Compound  Space group  Theory  Remark  Result
Mg2Mn3O8  P6_3mc  r2SCAN+U  -  volume of the unit cell (26 atoms) 264.9 Å³
Zr2CSi  R-3m  PET-OMAD-S (machine-learned potential)  -  volume of the unit cell (hexagonal axes) 189.1 Å³; number of formula units Z 3; volume per atom 15.76 Å³
Ba2LuBiO6  R-3  DFT-PBEsol  -  volume of the unit cell (hexagonal axes) 460.9 Å³; number of atoms in the cell 30
AuSCl  P-1  optB86b-vdW  -  volume of the unit cell 142.2 Å³; number of atoms in the cell 6
PbCdHgSeTe2  Cm  PET-MAD-S 1.6 (machine-learned potential)  -  volume of the unit cell (Z = 4) 813.2 Å³
PbRuO3  P2_1/m  SevenNet-0+D3(BJ) (machine-learned potential)  doubtful: it relaxed to a cell whose proportions differ from the given one's by over 8%  volume of the unit cell (10 atoms) 132.9 Å³
Pt2B3  P6_3/mmc  DFT (r2SCAN)  -  volume of the unit cell (Z = 2) 107.6 Å³
Ba2As3O6Br  P2_1/m  DFT (r2SCAN)  -  volume of the unit cell 491.0 Å³; number of atoms in the cell 24
MnCo7  Fm-3m  hybrid DFT (HSE06)  -  volume of the unit cell 384.0 Å³; number of formula units Z 4
C6H16B2Cl4N2  P-1  r2SCAN+D3(BJ)  -  volume of the unit cell (30 atoms) 292.9 Å³
SrLa2MnO6  C2  r2SCAN+U  -  volume of the unit cell 583.6 Å³; number of atoms in the cell 40
TiTa2Se4  C2/m  r2SCAN+rVV10  -  volume of the unit cell 275.4 Å³; number of formula units Z 2
LaRhGa6  P4/mmm  hybrid DFT (HSE06)  -  volume of the unit cell 150.4 Å³; number of formula units Z 1
Fe2CoNi8  C2/m  EAM (force field)  -  volume of the unit cell (Z = 2) 243.1 Å³; volume per atom 11.05 Å³
BaCeYb2O5  Cmc2_1  r2SCAN+U  -  volume of the unit cell (36 atoms) 578.9 Å³
zirconium monobromide (ZrBr)  P4/nmm  DFT-PBE  -  volume of the unit cell 108.8 Å³; number of formula units Z 2; volume per atom 27.19 Å³
FrKH4  P1  DFT (r2SCAN)  -  volume of the unit cell (12 atoms) 272.0 Å³
LiMnGa2O4(OH)6  P31m  DFT (r2SCAN)  -  volume of the unit cell (Z = 1) 215.8 Å³
KFeTe2  C2/c  PET-OMat-S (machine-learned potential)  -  volume of the unit cell (Z = 4) 530.3 Å³; volume per atom 33.14 Å³
ordered NbGa0.75Al0.25  Pmm2  DFT-PBEsol  -  volume of the unit cell (8 atoms) 130.0 Å³
ScNiAl2  Cmcm  DFT (r2SCAN)  -  volume of the unit cell (Z = 4) 252.4 Å³
NiAg7  Fm-3m  MS-B86bl  -  volume of the unit cell (32 atoms) 521.8 Å³
In2Al2SbAs3  P3m1  DFT (r2SCAN)  -  volume of the unit cell 218.3 Å³; number of formula units Z 1; volume per atom 27.28 Å³
CuH  P63mc  DFT (r2SCAN)  -  volume of the unit cell 31.48 Å³; number of formula units Z 2; volume per atom 7.870 Å³